Computed values

At the r2SCAN+rVV10 level, HfTl$_2$Se$_3$ (P2$_1$/m) shows a constant-volume heat capacity at 50 K of 82.8 J/(mol K), a constant-volume heat capacity at 100 K of 122.4 J/(mol K), a constant-volume heat capacity at 200 K of 141.6 J/(mol K), a constant-volume heat capacity at 298 K of 145.8 J/(mol K), a constant-volume heat capacity at 600 K of 148.8 J/(mol K) and a constant-volume heat capacity at 1000 K of 149.4 J/(mol K).
According to r2SCAN, Al$_3$AuBa (I4mm) has a hull distance of 0.0 meV per atom, a cohesion energy of 3.75 eV per atom, a density of states at the Fermi energy of 0.44 per eV per atom, a bare Sommerfeld coefficient of 5.20 mJ/(mol K²), a density of 6.00 g/cm3 and an E$_{form}$ (SOC) of -0.517 eV per atom.
At the r2SCAN+rVV10, harmonic level, GeTeSe (I2$_1$2$_1$2$_1$) shows a r2SCAN ratio of the top to the bottom of the first phonon gap (1 if gapless) of 1.29, a zero-point energy (r2SCAN) of 25.9 meV per atom and a vib. entropy (298 K, r2SCAN) of 124.5 J/(mol K).
According to r2SCAN, SrPF$_7$ (P-1) has a constant-volume heat capacity at 50 K of 43.2 J/(mol K), a constant-volume heat capacity at 100 K of 80.1 J/(mol K), a constant-volume heat capacity at 200 K of 133.2 J/(mol K), a constant-volume heat capacity at 298 K of 166.5 J/(mol K), a constant-volume heat capacity at 600 K of 205.2 J/(mol K) and a constant-volume heat capacity at 1000 K of 216.9 J/(mol K).
According to PBEsol+DMFT, Mo$_2$TaC$_2$ (C2/m) has a Sommerfeld coefficient of 6.080 mJ/(mol K²).
At the r2SCAN+rVV10 level, In$_3$AgAs$_2$S$_2$ (P-4m2) shows a vibrational entropy S$_{vib}$ at T = 50 K of 56.8 J/(mol K), a vibrational entropy S$_{vib}$ at T = 100 K of 127.2 J/(mol K), a vibrational entropy S$_{vib}$ at T = 200 K of 234.4 J/(mol K), a vibrational entropy S$_{vib}$ at T = 298 K of 307.2 J/(mol K), a vibrational entropy S$_{vib}$ at T = 600 K of 441.6 J/(mol K) and a vibrational entropy S$_{vib}$ at T = 1000 K of 542.4 J/(mol K).
At the r2SCAN level, AuCo$_2$Hf$_5$ (I4/mcm) shows a hull distance of 91 meV per atom, a cohesion energy of 5.87 eV per atom, a density of states at the Fermi energy of 0.83 per eV per atom, a bare Sommerfeld coefficient of 15.60 mJ/(mol K²), a density of 13.69 g/cm3 and an E$_{form}$ (SOC) of -0.310 eV per atom.
At the r2SCAN+U+rVV10 level, MnTl$_2$Br$_5$ (P4/mmm) shows a hull distance of 98 meV per atom, a density of states at the Fermi energy of 0.15 per eV per atom, a bare Sommerfeld coefficient of 2.88 mJ/(mol K²), a density of 5.52 g/cm3 and an E$_{form}$ (SOC) of -0.846 eV per atom.
Measurements on CaCN2 (R-3m) find a standard entropy of 81.6 J/(mol K) (F5_1, 298 K). According to r2SCAN, calcium carbodiimide (CaCN$_2$) (R-3m) has a vibrational entropy S$_{vib}$ at T = 50 K of 3.6 J/(mol K), a vibrational entropy S$_{vib}$ at T = 100 K of 16.0 J/(mol K), a vibrational entropy S$_{vib}$ at T = 200 K of 46.0 J/(mol K), a vibrational entropy S$_{vib}$ at T = 298 K of 70.8 J/(mol K), a vibrational entropy S$_{vib}$ at T = 600 K of 123.6 J/(mol K) and a vibrational entropy S$_{vib}$ at T = 1000 K of 168.4 J/(mol K).
At the r2SCAN+rVV10, harmonic, at constant volume level, SnHg$_2$Cu$_2$Se$_5$ (C2) shows a r²SCAN-calculated harmonic lattice heat capacity C$_v$ at 298 K of 240 J/(mol K).
According to PBEsol+DMFT, AlWTi$_2$ (Fm-3m) has a Sommerfeld coefficient of 8.484 mJ/(mol K²).
According to r2SCAN, Re$_3$U$_2$Si$_5$ (P4/mnc) has a hull distance of 0.0 meV per atom, a cohesion energy of 6.19 eV per atom, a density of states at the Fermi energy of 0.63 per eV per atom, a bare Sommerfeld coefficient of 15.0 mJ/(mol K²), a density of 11.81 g/cm3 and an E$_{form}$ (SOC) of -0.498 eV per atom.
In experiments on LaPt2 (Fd-3m), the Sommerfeld coefficient is 1.17 mJ/(mol K²) (low-temperature heat capacity). According to r2SCAN, C15 LaPt2 (Fd-3m) has a hull distance of 10 meV per atom, a cohesion energy of 6.25 eV per atom, a density of states at the Fermi energy of 0.30 per eV per atom, a bare Sommerfeld coefficient of 2.13 mJ/(mol K²), a density of 14.68 g/cm3 and an E$_{form}$ (SOC) of -1.136 eV per atom.
At the PBEsol+DMFT level, ZrTi2Co3Cu6 (Fmmm) shows a Sommerfeld coefficient of 10.96 mJ/(mol K²).
At the r2SCAN level, Zn$_2$Pd$_8$Mn (C2/m) shows a hull distance of 22 meV per atom, a cohesion energy of 3.92 eV per atom, a density of states at the Fermi energy of 0.47 per eV per atom, a bare Sommerfeld coefficient of 12.1 mJ/(mol K²) and a density of 10.7 g/cm3.
At the r2SCAN+rVV10 level, amorphous Se$_{47}$Te$_{34}$As$_{19}$ (remark: a learned potential made the glass) shows a vibrational contribution to the entropy at 300 K of 5.56 k_B per atom and a zero-point vibrational energy of 21.8 meV per atom.